First-principles data

crystal, symmetry, case, functional, result
SrAg5Zn2, Immm, -, r2SCAN meta-GGA, magnitude of e²qQ/h at the Zn site 7.58 MHz; highest nuclear quadrupole resonance frequency of zinc 2.11 MHz
wurtzite BP, -, +0.75% biaxial strain parallel to (11-20), WC, frequency of the lowest Γ-point optical mode (negative values denote imaginary frequencies) 207.5 cm⁻¹
ordered Ta0.5Nb0.5Al3, Cmmm, -, PET-OMAD-S (machine-learned potential), enthalpy of formation -0.4 eV/atom
ZrRh2IrB, P4/mmm, -, r2SCAN meta-GGA, volume-normalized absorption cross section of a small nanosphere in water (400–700 nm) 5.9 μm²/μm³; volume-normalized absorption cross section of a small nanosphere in water (700–1350 nm) 4.1 μm²/μm³
ScMnAu4, P4/mmm, -, r2SCAN meta-GGA, Sc 3d orbital occupancy per atom 1.9; occupied Sc 3d band center relative to the Fermi level -2.89 eV; Mn 3d orbital occupancy per atom 5.5; occupied Mn 3d band center relative to the Fermi level -3.36 eV; Au 5d orbital occupancy per atom 9.7; occupied Au 5d band center relative to the Fermi level -4.92 eV
Gd2NCl3, Pbcn, -, r2SCAN meta-GGA, magnitude of e²qQ/h at the N site 0.410 MHz; highest nuclear quadrupole resonance frequency of nitrogen 0.344 MHz